Computed values

compound	space group	theory	result
zincblende zinc sulfide	-	PBE	unit cell volume 161.3 Å³; number of formula units Z 4
Hf4Ru5Ga	P4/mmm	r2SCAN+SOC	unit cell volume 161.9 Å³; number of formula units Z 1
calcium niobium oxide (CaNbO3)	R3c, #161	PBEsol	unit cell volume (hexagonal axes) 368.2 Å³; number of atoms in the cell 30; volume per atom 12.27 Å³
zirconium indium nitride (Zr3InN)	Pm-3m, #221	PBEsol	unit cell volume 89.20 Å³; number of atoms in the cell 5
intermetallic Y4RhCu2Zn	R-3m, #166	r²SCAN	unit cell volume (hexagonal axes, Z = 3) 504.2 Å³
D022 titanium trialuminide	-	PBEsol	unit cell volume (8 atoms) 124.5 Å³; volume per atom 15.57 Å³
TiZr3	Pm-3m	EAM (force field)	unit cell volume 86.82 Å³; number of atoms in the cell 4; volume per atom 21.71 Å³
holmium nickel antimonide (Ho5Ni2Sb)	I4/mcm, #140	PBE	unit cell volume 765.4 Å³; number of atoms in the cell 32; volume per atom 23.92 Å³
titanium dioxide	C2/c, #15	r²SCAN	unit cell volume (Z = 16) 773.3 Å³; volume per atom 16.11 Å³
calcium hafnium bromide (CaHfBr6)	P-31m, #162	r2SCAN+D3	unit cell volume (Z = 1) 275.7 Å³; volume per atom 34.46 Å³
Hg3AsSe3SI	P63mc	r2SCAN+D3(BJ)	unit cell volume 509.7 Å³; number of formula units Z 2
intermetallic Li3Cd	Fm-3m, #225	LDA	unit cell volume 261.4 Å³; number of formula units Z 4; volume per atom 16.34 Å³
intermetallic MnGa4	Im-3m, #229	PBE	unit cell volume (Z = 2) 176.7 Å³
copper tantalum germanide (Cu2TaGe)	P4/mmm, #123	r²SCAN	unit cell volume 55.76 Å³; number of atoms in the cell 4
Sr4Se3S	Pm-3m, #221	WC	unit cell volume 233.9 Å³; number of formula units Z 1
HfSiTe3	Pnma, #62	r2SCAN+rVV10	unit cell volume (Z = 4) 623.2 Å³
NaBaNbBiO6	F-43m, #216	r²SCAN	unit cell volume 586.4 Å³; number of atoms in the cell 40
TlI3	Pnma	r2SCAN+rVV10	unit cell volume 630.4 Å³; number of formula units Z 4
niobium aluminum carbide (Nb3AlC)	Cmcm, #63	PBEsol	unit cell volume (20 atoms) 295.6 Å³
CsKUS3	C2/c	r2SCAN+rVV10	unit cell volume 804.7 Å³; number of formula units Z 4
CaO2	C2/c	r²SCAN	unit cell volume 153.2 Å³; number of formula units Z 4
cadmium aluminum oxide (Cd2Al2O5)	Ima2, #46	SevenNet-l3i5 (machine-learned potential)	unit cell volume (Z = 4) 413.8 Å³
SrGeN2	I-42d, #122	PBEsol	unit cell volume (16 atoms) 226.5 Å³; volume per atom 14.16 Å³
Fr3CsH4O4	P1, #1	PBEsol	unit cell volume 221.2 Å³; number of atoms in the cell 12